Computed values

According to r2SCAN, La2MgRh3As4 in P-4m2 has a per-atom electron population of the occupied As(4s) states of 1.6, an E_F-referenced center of mass of the occupied As 4s partial DOS of -11.64 eV, a per-atom electron population of the occupied As(4p) states of 3.6 and an E_F-referenced center of mass of the occupied As 4p partial DOS of -3.88 eV. According to r²SCAN+rVV10, C10H26O6P2Sn in P-1 has an electric field gradient (EFG) V_zz at tin nuclei of -57.0 ×10²¹ V/m², an EFG asymmetry (Sn) of 0.03, an electric field gradient (EFG) V_zz at phosphorus nuclei of 4.10 ×10²¹ V/m² and an EFG asymmetry (P) of 0.19. According to r²SCAN+U+rVV10 shifted to the HSE06 gap, Cl6CoCsY in C2 has a zero-frequency electronic refractive index of 1.65, a high-frequency relative permittivity of 2.74, a n(589 nm) of 1.68, an optical birefringence (λ → ∞) of 0.011, a Δn at 589 nm of 0.012 and an Abbe value of 40. At the r2SCAN level, LaCu4Zn2 in I4/mmm shows an electric field gradient (EFG) V_zz at lanthanum nuclei of -8.13 ×10²¹ V/m², an EFG asymmetry (La) of 0.00, a La quadrupolar coupling constant C_Q (absolute value) of 40.5 MHz, a highest nuclear quadrupole resonance frequency of lanthanum of 8.68 MHz, an electric field gradient (EFG) V_zz at copper nuclei of 2.77 ×10²¹ V/m² and an EFG asymmetry (Cu) of 0.54.